First-principles data

[r2SCAN] Li10N3Br (space group P-6m2): mean atoms-in-molecules (AIM) basin volume for Li = 3.7 Å^3, mean atoms-in-molecules (AIM) basin volume for N = 33.2 Å^3, mean atoms-in-molecules (AIM) basin volume for Br = 43.5 Å^3
[DD-r²SCANH] MgCdZnO3 (space group P3m1, #156), +1.5% uniaxial strain along [1-100]: calculated Eg^dir = 2.281 eV